HgHSO$_4$ in P2$_1$/c, monoclinic / the Bethe-Salpeter equation (on r2SCAN's bands) / total oscillator strength of the first bright exciton: 4.12 per nm³ / height of the lowest singlet exciton above the lowest triplet: 1010.4 meV / best-polarised oscillator strength of the first bright exciton: 12.4 per nm³ / binding energy of the lowest singlet exciton by the Bethe-Salpeter equation: 1.081 eV / height of the first bright exciton above the lowest singlet: 0.000 meV / separation of the lowest singlet from the first that isn't dark: 0.000 meV
Na$_4$WO$_5$ in P$\bar{1}$, triclinic / the Bethe-Salpeter equation (on r2SCAN's bands) / total oscillator strength of the first bright exciton: 0.28 per nm³ / height of the lowest singlet exciton above the lowest triplet: 353.4 meV / best-polarised oscillator strength of the first bright exciton: 0.8 per nm³ / binding energy of the lowest singlet exciton by the Bethe-Salpeter equation: 2.091 eV / height of the first bright exciton above the lowest singlet: 436 meV / separation of the lowest singlet from the first that isn't dark: 255 meV